Calculated properties

* crystalline Mo$_{3}$ZrC$_{4}$/a-HfSiO$_{4}$: r2SCAN with HSE06 band edges (remark: a learned potential made the glass; doubtful) Schottky barrier to the valence band 4.214 eV
* LuTc/a-SiO$_{2}$: r2SCAN with HSE06 band edges (remark: a learned potential made the glass; doubtful) Schottky barrier to the valence band 5.797 eV
* Lu$_{3}$Nb/a-HfO$_{2}$: r2SCAN with HSE06 band edges (remark: a learned potential made the glass; doubtful) Schottky barrier to the valence band 4.616 eV
* largely disordered CrZr/a-ZrO$_{2}$, interfacial oxygen 7 nm⁻²: r2SCAN with HSE06 band edges (remark: a learned potential made the glass; doubtful) Schottky barrier to the valence band 4.31 eV
* a-Al$_{0.6}$Ti$_{0.4}$O$_{1.7}$ on GaN: r2SCAN with hybrid band edges (remark: a learned potential made the glass) valence-band offset ΔE$_{v}$ (hole barrier) 1.17 eV
* a-LuTbO$_{3}$ on GaN: r2SCAN with hybrid band edges (remark: a learned potential made the glass; 4f levels left out) valence-band offset ΔE$_{v}$ (hole barrier) 1.148 eV
* crystalline Ti3Nb on amorphous HfO2 with 7 O/nm² between them: r2SCAN with HSE06 band edges (remark: a learned potential made the glass; doubtful) Schottky barrier to the valence band 4.176 eV
* amorphous BaO on GaN: r2SCAN with hybrid band edges (remark: a learned potential made the glass) valence-band offset ΔE$_{v}$ (hole barrier) -0.112 eV
* amorphous La2Ti2O7 on GaN: r2SCAN with hybrid band edges (remark: a learned potential made the glass) valence-band offset ΔE$_{v}$ (hole barrier) 0.652 eV
* Ag(100) contact to Bi$_{2}$Se$_{3}$ monolayer: r2SCAN+rVV10 with HSE06 band edges (remark: this method failed a lab check: a barrier's change between two contacts, against spectra) Schottky barrier to the valence band 1.841 eV
* largely disordered TiZn/a-HfO$_{2}$, interfacial oxygen 4.5 nm⁻²: r2SCAN with HSE06 band edges (remark: a learned potential made the glass; doubtful) Schottky barrier to the valence band 4.066 eV
* largely disordered MgZr/a-HfO$_{2}$, interfacial oxygen 4.5 nm⁻²: r2SCAN with HSE06 band edges (remark: a learned potential made the glass; doubtful) Schottky barrier to the valence band 4.50 eV
* crystalline Mo$_{3}$Ti/a-Al$_{2}$O$_{3}$, interfacial oxygen 4.5 nm⁻²: r2SCAN with HSE06 band edges (remark: a learned potential made the glass; doubtful) Schottky barrier to the valence band 4.245 eV
* AlNi/a-HfO$_{2}$: r2SCAN with HSE06 band edges (remark: a learned potential made the glass; doubtful) Schottky barrier to the valence band 4.072 eV
* Ni3Pb on amorphous SiO2: r2SCAN with HSE06 band edges (remark: a learned potential made the glass; doubtful) Schottky barrier to the valence band 5.112 eV